SevenNet-0+D3(BJ) (machine-learned potential) predicts that potassium gallium germanide (KGaGe) [P63/mmc, #194] has a volume of the unit cell of 166.6 Å³ and a number of atoms in the cell of 6.
r²SCAN+rVV10 gives PbSnS2 [Amm2] a volume of the unit cell (Z = 2) of 198.5 Å³.
PBEsol+SOC gives Na2Zn2GeSn [P-6m2] a volume of the unit cell (6 atoms) of 122.5 Å³.
MACE-MPA-0 (machine-learned potential) gives strontium barium hydride (SrBaH4) [P4/mmm, #123] a volume of the unit cell of 112.7 Å³ and a number of formula units Z of 1.
PBE predicts that wurtzite AlAs [P63mc] has a volume of the unit cell of 94.44 Å³ and a number of formula units Z of 2.
PET-OMat-S (machine-learned potential) predicts that HfV3Cd2C2 [P3m1] has a volume of the unit cell (8 atoms) of 116.5 Å³.
r²SCAN+rVV10 gives K2(H2SO4)(HSO4)2 [Fdd2] a volume of the unit cell (Z = 8) of 2271 Å³.
PBE gives Ge5SiN8 [I-4, #82] a volume of the unit cell of 319.1 Å³ and a number of atoms in the cell of 28.